Simulation summary

mercury zinc arsenide (HgZnAs4) (#1) | r²SCAN+rVV10 | shear modulus μ: 26 GPa | elastic modulus (E): 68 GPa